Task: estimate the BEEF-vdW result for pyrite-type OsS2.
Answer: conventional cell volume (Z = 4) 183.6 Å³

Task: estimate the PET-OMat-S (machine-learned potential) result for Ba2LaFe3O9 (P-3m1).
Answer: unit-cell volume 190.1 Å³ and number of atoms in the cell 15

Task: estimate the r2SCANh result for pyrite-type ZnS2.
Answer: unit cell volume 210.4 Å³ and number of atoms in the cell 12

Task: estimate the r2SCAN result for CeFeSi-type GdTiGe.
Answer: cell volume (Z = 2) 128.8 Å³ and volume per atom 21.46 Å³

Task: estimate the HISS result for Nb2WB6 (R-3m, no. 166).
Answer: conventional cell volume (hexagonal axes, Z = 3) 239.8 Å³ and volume per atom 8.883 Å³

Q: What does rSCAN give for LiBiO3 (R-3, no. 148)?
A: The unit cell volume (hexagonal axes) is 372.6 Å³ and the number of formula units Z is 6.

Q: What does revPBE give for CrTaC2 (P4/mmm, no. 123)?
A: The unit-cell volume (4 atoms) is 41.92 Å³.

Task: estimate the LDA result for Ti2Mo2Hg (I4/mmm, no. 139).
Answer: conventional cell volume (10 atoms) 160.4 Å³ and volume per atom 16.04 Å³